crystal	symmetry	method	remark	result	experiment
La2Si	Pnma	DFT (r2SCAN)	-	crystallographic density Dx 5.59 g/cc; E_hull (compound itself excluded from the hull) 13 meV atom⁻¹; E_coh per atom 4.77 eV atom⁻¹; Fermi-level density of states 0.53 per eV per atom	-
amorphous As–Se (12 at.% As and 88 at.% Se)	-	r2SCAN+rVV10	a learned potential made the glass	dens. 4.247 g/cc; Young's modulus (Y) 12.133 GPa; average coordination number Z 2.113; average bond distance 2.381 angstrom; E_form 0.061 eV atom⁻¹	-
V₆CrSi	Pm3̄	DFT (r2SCAN)	-	crystallographic density Dx 6.20 g/cc; E_hull (compound itself excluded from the hull) 24 meV atom⁻¹; E_coh per atom 4.76 eV atom⁻¹; Fermi-level density of states 0.53 per eV per atom	-
α-Hf	-	DFT (r2SCAN)	-	crystallographic density Dx 13.32 g/cc; E_hull (compound itself excluded from the hull) 0 meV atom⁻¹; E_coh per atom 6.43 eV atom⁻¹; Fermi-level density of states 0.62 per eV per atom	density 13.3 g/cm³ (α), cohesive energy 6.42 eV per atom (atomisation enthalpy)
mullite-type Bi₂Al₄O₉	-	r2SCAN+rVV10	-	crystallographic density Dx 6.28 g/cc; E_hull (compound itself excluded from the hull) -20 meV atom⁻¹; E_coh per atom 5.76 eV atom⁻¹	density 6.12 g/cm³
amorphous TaTeOx (Ta:Te = 51:49)	-	r2SCAN+rVV10	a learned potential made the glass	mass density ρm 6.53 g/cc	-
TlSe-type TlInS₂	-	DFT (r2SCAN)	-	crystallographic density Dx 6.09 g/cc; E_coh per atom 3.28 eV atom⁻¹	-
Pd₈InTe₂	P4mm	DFT (r2SCAN)	-	crystallographic density Dx 10.69 g/cc; E_hull (compound itself excluded from the hull) 43 meV atom⁻¹; E_coh per atom 3.95 eV atom⁻¹; Fermi-level density of states 0.68 per eV per atom	-
AuBi	Cmcm	DFT (PBEsol)	-	crystallographic density Dx 13.25 g/cc; mean nearest-neighbour distance 2.788 angstrom; unit cell dimension a 5.652 angstrom; c-axis lattice parameter 4.578 angstrom; average nearest-neighbor distance at the 5-coordinate Bi site 2.939 angstrom	-
Ba₂La₂O₅	C2/m	DFT (PBEsol)	-	crystallographic density Dx 6.105 g/cc; mean nearest-neighbour distance 2.426 angstrom; unit cell dimension a 12.96 angstrom; lattice constant b 4.349 angstrom; c-axis lattice parameter 7.407 angstrom; conventional unit-cell parameter β 124.5 degrees	-
RbCuS₄	C2/c	DFT (r2SCAN)	-	crystallographic density Dx 3.04 g/cc; E_hull (compound itself excluded from the hull) 15 meV atom⁻¹; E_coh per atom 3.23 eV atom⁻¹	-
Ta5WSb2	P4/mmm	DFT (r2SCAN)	-	crystallographic density Dx 15.01 g/cc; E_hull (compound itself excluded from the hull) 197 meV atom⁻¹; E_coh per atom 6.57 eV atom⁻¹; Fermi-level density of states 0.59 per eV per atom	-
Sr₄MgO₅	I4/m	DFT (PBEsol)	-	crystallographic density Dx 4.870 g/cc; mean nearest-neighbour distance 2.356 angstrom; unit cell dimension a 7.843 angstrom; c-axis lattice parameter 5.042 angstrom; average nearest-neighbor distance at the 6-coordinate Mg site 2.350 angstrom	-
Sr₂SnSbS₅	Cmc2₁	r2SCAN+rVV10	-	crystallographic density Dx 4.23 g/cc	-
amorphous As–Sb–Se (31 at.% As, 15 at.% Sb and 54 at.% Se)	-	a learned potential	-	dens. 4.590 g/cc; number density 32.856 atoms/nm³; MCN 2.507	-
RbTiCdAs2	Pnma	DFT (r2SCAN)	-	crystallographic density Dx 4.96 g/cc; E_hull (compound itself excluded from the hull) 175 meV atom⁻¹; E_coh per atom 3.02 eV atom⁻¹; Fermi-level density of states 0.42 per eV per atom	-
Y₃GaO	Cmcm	DFT (r2SCAN)	-	crystallographic density Dx 5.55 g/cc; E_hull (compound itself excluded from the hull) 36 meV atom⁻¹; E_coh per atom 5.19 eV atom⁻¹; Fermi-level density of states 0.50 per eV per atom	-
baddeleyite (ZrO₂)	-	DFT (r2SCAN)	-	crystallographic density Dx 5.78 g/cc; E_hull (compound itself excluded from the hull) -364 meV atom⁻¹; E_coh per atom 7.53 eV atom⁻¹	density 5.65 g/cm³ (monoclinic), cohesive energy 7.59 eV per atom (atomization enthalpy at 298 K, from measured heats, thermochemical cycle)
Pd2InAl	P4/mmm	DFT (r2SCAN)	-	crystallographic density Dx 9.30 g/cc; E_hull (compound itself excluded from the hull) 14 meV atom⁻¹; E_coh per atom 4.28 eV atom⁻¹; Fermi-level density of states 0.31 per eV per atom	-
amorphous Si62La30Ta8 oxide	-	a learned potential	-	dens. 3.992 g/cc; number density 66.972 atoms/nm³; mean cation co-ordination number 5.012	-
Y₁₂Co₆Bi	Im3̄	DFT (r2SCAN)	-	crystallographic density Dx 5.82 g/cc; E_hull (compound itself excluded from the hull) 13 meV atom⁻¹; E_coh per atom 4.41 eV atom⁻¹; Fermi-level density of states 0.53 per eV per atom	-
amorphous Hf-Si-O-N (cation ratio Hf:Si = 79:21, N/(N+O) = 0.14)	-	r2SCAN+rVV10	a learned potential made the glass	dens. 8.218 g/cc; Young's modulus (Y) 139.908 GPa; mean number of nearest neighbours around a cation 5.745; average bond distance 2.045 angstrom; E_form -3.257 eV atom⁻¹	-
Mg2TiO3	R3m	DFT (r2SCAN)	-	crystallographic density Dx 4.27 g/cc; E_coh per atom 5.61 eV atom⁻¹	-
double perovskite Ca₂TiSiO₆	-	DFT (r2SCAN)	-	crystallographic density Dx 4.11 g/cc; E_hull (compound itself excluded from the hull) 82 meV atom⁻¹; E_coh per atom 6.34 eV atom⁻¹	-
amorphous As–S (45 at.% As and 55 at.% S)	-	r2SCAN+rVV10	a learned potential made the glass	dens. 3.222 g/cc; Young's modulus (Y) 15.643 GPa; average coordination number Z 2.443; average bond distance 2.304 angstrom; E_form -0.057 eV atom⁻¹	-
NdB₆	Pm3̄m	DFT (PBEsol)	-	crystallographic density Dx 5.00 g/cc; E_hull (compound itself excluded from the hull) -53 meV atom⁻¹; Fermi-level density of states 0.11 per eV per atom	density 4.95 g/cm³
ZrMoN₂	P6₃/mmc	DFT (r2SCAN)	-	crystallographic density Dx 8.13 g/cc; E_coh per atom 6.24 eV atom⁻¹; Fermi-level density of states 0.232 per eV per atom	-
Cs23Ti12O35	P1	r2SCAN+U	-	crystallographic density Dx 4.25 g/cc; E_hull (compound itself excluded from the hull) 27 meV atom⁻¹	-
Sc₇In₃	Immm	DFT (PBEsol)	-	crystallographic density Dx 4.88 g/cc; E_hull (compound itself excluded from the hull) 20 meV atom⁻¹; Fermi-level density of states 1.28 per eV per atom	-
Co₂Pd₃	I4/mmm	DFT (r2SCAN)	-	crystallographic density Dx 10.74 g/cc; E_hull (compound itself excluded from the hull) 35 meV atom⁻¹; E_coh per atom 4.34 eV atom⁻¹; Fermi-level density of states 0.80 per eV per atom	-
HfSi₂GeS₈	Cmm2	DFT (r2SCAN)	-	crystallographic density Dx 4.042 g/cc; mean nearest-neighbour distance 2.296 angstrom; unit cell dimension a 8.084 angstrom; lattice constant b 8.123 angstrom; c-axis lattice parameter 7.055 angstrom	-
Cs₈Sn₇MoI₈O₄₈	C2	DFT (r2SCAN)	-	crystallographic density Dx 4.68 g/cc; E_hull (compound itself excluded from the hull) 50 meV atom⁻¹; E_coh per atom 3.69 eV atom⁻¹	-